compound & symmetry & method & remark & result \\
\hline
Sr6Bi2PN & P21/c & r2SCAN+rVV10 & - & volume of the unit cell 647.4 Å³; number of atoms in the cell 20 \\
In5GaP4As2 & P3m1 & DFT (PBEsol) & - & volume of the unit cell 304.9 Å³; number of formula units Z 1 \\
TcAu2Tl5 & P21/m & r2SCAN meta-GGA & - & volume of the unit cell 2063 Å³; number of atoms in the cell 80 \\
hexagonal antiperovskite Ba3BiN & - & r2SCAN meta-GGA & - & volume of the unit cell (10 atoms) 343.9 Å³ \\
Bi2O2(BO3) & Cmc21 & r2SCAN meta-GGA & - & volume of the unit cell (32 atoms) 409.6 Å³ \\
Y3Au3Sb4 & I-43d & r2SCAN meta-GGA & - & volume of the unit cell 973.6 Å³; number of formula units Z 4; volume per atom 24.34 Å³ \\
HfPtGe & Pnma & r2SCAN meta-GGA & - & volume of the unit cell 200.9 Å³; number of formula units Z 4 \\
Pb2CdSnSe4 & R3m & OFR2 & - & volume of the unit cell (hexagonal axes, Z = 3) 633.5 Å³; volume per atom 26.40 Å³ \\
Li3VO4 & I-42m & HSE06 hybrid DFT & - & volume of the unit cell 168.4 Å³; number of formula units Z 2; volume per atom 10.52 Å³ \\
SrCoN2 & Cmce & DFT (PBEsol) & - & volume of the unit cell (Z = 8) 433.4 Å³ \\
K6HgTe4 & P63mc & PET-MAD-S 1.6 (machine-learned potential) & - & volume of the unit cell (Z = 2) 883.4 Å³ \\
pyrite-type GeN2 & Pa-3 & PET-MAD-S 1.6 (machine-learned potential) & - & volume of the unit cell (Z = 4) 102.8 Å³; volume per atom 8.567 Å³ \\
LaZnAsO & R-3m & HSE06 hybrid DFT & - & volume of the unit cell (hexagonal axes, Z = 6) 468.8 Å³ \\
HgC4N2H4Br2 & C2/m & HSE06 hybrid DFT & doubtful: this method may have relaxed the cell to another structure than the given one & volume of the unit cell 462.3 Å³; number of atoms in the cell 26 \\
titanium arsenide & P63/mmc & DFT (PBE) & - & volume of the unit cell (Z = 4) 139.6 Å³; volume per atom 17.45 Å³ \\
Co4Pd3Ir & Immm & DFT (PBEsol) & - & volume of the unit cell (Z = 2) 201.4 Å³ \\
La2Al3Ga & Pmm2 & r2SCAN+D3(BJ) & - & volume of the unit cell (6 atoms) 149.0 Å³ \\
Zr8SnGe7O32 & I-4 & HSE06 hybrid DFT & - & volume of the unit cell 1011 Å³; number of formula units Z 2 \\
TiCoCuAl & Pmmm & MACE-MPA-0 (machine-learned potential) & - & volume of the unit cell 52.01 Å³; number of formula units Z 1 \\
La2Sn3 & P-1 & r2SCAN meta-GGA & - & volume of the unit cell 605.8 Å³; number of formula units Z 4 \\
Al5Zn & Pmma & HSE12s & - & volume of the unit cell 197.0 Å³; number of atoms in the cell 12 \\
La2In2Zn2TeSe5 & Pm & r2SCAN meta-GGA & - & volume of the unit cell (12 atoms) 380.2 Å³ \\
tetragonal perovskite BTO & - & DFT (PBEsol) & - & volume of the unit cell (5 atoms) 63.28 Å³; volume per atom 12.66 Å³ \\
Al6Sb5As & Cm & PET-MAD-S 1.6 (machine-learned potential) & - & volume of the unit cell 680.3 Å³; number of atoms in the cell 24 \\